Calculated properties

At the r2SCAN shifted to the HSE06 gap + spin-orbit coupling level, BiHF10B2 [P2_1/m] shows an E_onset (direct absorption, α = 1/μm) of 5.95 eV, a computed absorption edge offset above E_g of 0.02 eV, an E_onset (direct absorption, α = 10/μm) of 5.96 eV, a 589 nm absorption coefficient due to k-conserving transitions of 0.00 per μm and an ideal solar cell efficiency for a 0.5 μm thick absorber with direct absorption only of 0.0 %. At the r2SCAN+rVV10 level, C4H6O6Zn [P2_1/c] shows an energy per unit area required to peel a layer from the bulk of 39.6 meV/Å^2, an exfoliation energy of 68 meV/atom, an exfoliation energy of the unrelaxed monolayer of 54.3 meV/Å^2, a single-layer ionisation potential of 6.38 eV and an electron affinity E_EA of the free-standing monolayer of 3.03 eV. According to r2SCAN+rVV10, InTeO3Br [P2_1/c] has an in-plane conduction-band effective mass of 1.2 m₀, a density-of-states mass of conduction electrons of 1.9 m₀, an effective density of states at the conduction band edge at 300 K of 6.5e+19 per cm³, a gap to the next-higher conduction band of 0.00 eV, a m_h* of 3.5 m₀ and an effective hole mass in the layer plane of 2.6 m₀. According to r2SCAN+rVV10, GaInZnTe2S2 [C2] has an energy above the hull (EAH) of 62 meV/atom, a crystal binding energy relative to isolated atoms of 3.27 eV atom⁻¹, a density of 4.98 g/cm3 and a ΔE_f with SOC of -0.617 eV atom⁻¹.